{"compound": "tetragonal Ga₇AuBa₂", "space_group": "No. 99", "method": "r²SCAN", "bandwidth of hyperbolic dispersion [eV]": 0.00, "⟨ε2^inter⟩ (800–2500 nm)": 33}
{"compound": "fcc Sb", "space_group": "Fm-3m", "method": "GGA-PBEsol", "N(E) within ~0.2 eV of EF [states/eV per atom]": 0.691, "mean Fermi speed [10⁵ m/s]": 14.06}
{"compound": "triclinic RbF₄", "space_group": "No. 1", "method": "r²SCAN", "electron effective mass along [11̄0] [m₀]": 0.95}
{"compound": "orthorhombic NiCa₃Sr", "space_group": "No. 31", "method": "r2SCAN+rVV10", "bandwidth of hyperbolic dispersion [eV]": 0.00, "⟨ε2^inter⟩ (800–2500 nm)": 35}
{"compound": "orthorhombic copper germanate", "system": "H replacing O (3-fold site), 1 in 18", "method": "r2SCAN+D3(BJ)", "remark": "not the ground state", "total magnetic moment per cell [μ_B]": 5, "largest local spin magnetic moment μ_spin [μ_B]": 0.712}
{"compound": "Na2ZnGe2S6", "space_group": "Cc", "system": "electrons", "method": "HSE06 + spin-orbit coupling", "maximum PF/τ at room temperature [×10¹⁰ W/(m K² s)]": 8.7, "maximum PF/τ at 600 K [×10¹⁰ W/(m K² s)]": 17, "maximum PF/τ at 900 K [×10¹⁰ W/(m K² s)]": 21}
{"compound": "tetragonal MgBaGe", "space_group": "No. 129", "method": "r²SCAN", "directionally averaged linear thermal expansion coefficient αL at 1000 K [×10⁻⁶ K⁻¹]": 16.9}
{"compound": "tetragonal GaInBa₆O₁₀", "space_group": "No. 121", "system": "-1.5% biaxial strain in the (001) plane", "method": "r²SCAN", "softest optical mode frequency at q = 0 (negative if unstable) [1/cm]": 17.37}
{"compound": "cubic AlAs(110) on top of cubic GaN(110)", "method": "r2SCAN+rVV10 with HSE06 band edges", "VBO (AlAs − GaN) [eV]": 1.22, "CBO (AlAs − GaN) [eV]": 0.20}
{"compound": "Si₁₈.₂B₁₆.₄Al₁.₈O₆₃.₆ glass", "method": "r2SCAN+rVV10", "remark": "a learned potential made the glass; the cells have voids; this method failed its lab check; its conductivities tend to be low", "kAF (T = 600 K) [W/m-K]": 0.953}
{"compound": "monoclinic niobium monosulfide", "space_group": "No. 8", "method": "r²SCAN", "average Nb Bader charge [e]": 1.14, "average S Bader charge [e]": -1.14}
{"compound": "orthorhombic lead(II) oxide", "space_group": "No. 44", "method": "r2SCAN+rVV10", "me* [m₀]": 0.34}
{"compound": "CuCrP2S6", "space_group": "P21/c", "method": "r2SCAN+rVV10", "electron effective mass along [010] [m₀]": 4.1, "effective electron mass at 3° to the a direction [m₀]": 8.3}
{"compound": "hexagonal SnPdSc", "space_group": "No. 190", "method": "r²SCAN", "intensity reflection coefficient at 450 nm [%]": 50, "intensity reflection coefficient at 550 nm [%]": 51, "intensity reflection coefficient at 633 nm [%]": 53, "intensity reflection coefficient at 650 nm [%]": 53}
{"compound": "Zr₂₆.₅Zn₁₀.₃O₆₃.₂ glass", "method": "r²SCAN", "remark": "a learned potential made the glass", "ε(0)": 21.792}
{"compound": "tetragonal MgF₂(110) on top of tetragonal CdZnTe₂(100) [zincblende (110)]", "method": "r2SCAN+rVV10 with HSE06 band edges", "VBO (MgF₂ − CdZnTe₂) [eV]": -5.91, "CBO (MgF₂ − CdZnTe₂) [eV]": 2.19}
{"compound": "monoclinic Sn₄Sr₄O₁₁", "space_group": "No. 6", "method": "r2SCAN + spin-orbit coupling", "remark": "The undoped crystal's own electrons and holes change the coefficient by 10 μV/K or more up to 10¹⁹ per cm³ at 600 K and up to 10²⁰ at 900 K, and the second set's often at heavier doping and lower temperature too. Those values, of which some even have their sign reversed, hang on the gap, and on giving electrons and holes the same relaxation time. r2SCAN usually makes a gap too narrow. HSE06 gives these bands a gap of 0.64 eV", "thermoelectric power of the undoped crystal along its lowest-resistivity direction at room temperature [μV/K]": -584, "thermoelectric power of the undoped crystal along its lowest-resistivity direction at 600 K [μV/K]": -362, "thermoelectric power of the undoped crystal along its lowest-resistivity direction at 900 K [μV/K]": -288, "300 K undoped thermopower along the axis of second-highest σ [μV/K]": -74, "600 K undoped thermopower along the axis of second-highest σ [μV/K]": -38, "900 K undoped thermopower along the axis of second-highest σ [μV/K]": -31}
{"compound": "rhombohedral MoMg₃O₆", "space_group": "No. 148", "system": "free carriers (electrons)", "method": "r2SCAN + spin-orbit coupling", "maximum PF/τ at room temperature [×10¹⁰ W/(m K² s)]": 19, "maximum PF/τ at 600 K [×10¹⁰ W/(m K² s)]": 22, "maximum PF/τ at 900 K [×10¹⁰ W/(m K² s)]": 21}
{"compound": "tetragonal LaSrS₂F", "space_group": "No. 129", "method": "r²SCAN", "dE_g/dP [meV/GPa]": -49.8, "theoretical volumetric deformation potential of the energy gap [eV]": 2.90, "theoretical dE_g^dir/d ln V [eV]": 2.90, "bulk modulus of elasticity [GPa]": 58.3}
{"compound": "orthorhombic WHfSi", "space_group": "No. 62", "system": "Ge replacing Si, 1 in 8", "method": "LDA", "N(E) within ~0.4 eV of EF [states/eV per atom]": 0.404}
{"compound": "monolayer WS₂ channel with an a-Al₀.₆Si₀.₄O₁.₇ dielectric", "method": "r2SCAN with hybrid band edges", "remark": "a learned potential made the glass; this method failed its lab check", "CBO (Al₀.₆Si₀.₄O₁.₇ − WS₂) [eV]": 2.012, "VBO (WS₂ − Al₀.₆Si₀.₄O₁.₇) [eV]": 4.038}
{"compound": "trigonal Y₂N", "space_group": "No. 164", "method": "HSE06", "largest sphere-integrated Y moment magnitude [μ_B]": 0.15}
{"compound": "tetragonal AgSiBO₄", "space_group": "No. 82", "system": "at 300 K", "method": "r²SCAN", "frequency at 50% cumulative lattice thermal conductivity for 100 nm grains [1/cm]": 164, "frequency at 90% cumulative lattice thermal conductivity for 100 nm grains [1/cm]": 392}
{"compound": "orthorhombic Bi₃Ca₂Sr₂K₃F₂₀", "space_group": "No. 65", "method": "r²SCAN", "magnetic moment per atom [μ_B/atom]": 0.00}
{"compound": "tetragonal SnAu₄Sr₂Ge₃", "space_group": "No. 115", "method": "r²SCAN", "free-carrier plasma energy without interband screening [eV]": 4.99, "lowest principal unscreened plasma frequency [eV]": 4.39, "lowest plasmon energy ħω_pl [eV]": 12.60, "plasmonic quality factor −ε1/ε2 at 633 nm": 0.32, "solar absorptance at zero transmittance [%]": 38, "visible transmittance T_vis at a film thickness of 10 nm [%]": 36}
{"compound": "tetragonal ammonium tetrafluoroaluminate", "space_group": "No. 135", "method": "r2SCAN+rVV10", "convex hull distance ΔE_hull [meV per atom]": 0.0, "E_coh [eV atom⁻¹]": 4.32, "ρ [g/cm3]": 2.53}
{"compound": "orthorhombic HfAlCuS₄", "space_group": "No. 74", "system": "at 600 K", "method": "r²SCAN", "median mean free path of heat-carrying phonons [nm]": 39, "median group speed of heat-conducting phonon modes [km/s]": 2.6, "median relaxation time of heat-carrying phonons [ps]": 12}
{"compound": "C6H4F4Br2Bi2", "space_group": "P-1", "method": "LDA", "average volume per atom [A^3/atom]": 15.8}
{"compound": "manganese aluminum boride MAB phase", "system": "-1% uniaxial strain along [100]", "method": "r2SCAN+rVV10", "magnetic moment per atom [μ_B/atom]": 0.19}
{"compound": "monoclinic CoNaKCl₄", "space_group": "No. 11", "method": "r2SCAN+U+rVV10", "magnetic moment per atom [μ_B/atom]": 0.00}
{"compound": "trigonal SnMg₂Rb₃Cl₉", "space_group": "No. 164", "method": "r2SCAN+rVV10 shifted to the HSE06 gap", "static index of refraction (electronic only)": 1.78, "high-frequency dielectric constant ε∞": 3.16, "index of refraction n for 589 nm light": 1.82, "long-wavelength refractive-index anisotropy": 0.009, "birefringence Δn at 589 nm": 0.008, "νd": 25}
{"compound": "tetragonal InCoFe₂N", "space_group": "No. 123", "method": "r²SCAN", "Fermi-level density of states [per eV per atom]": 0.44}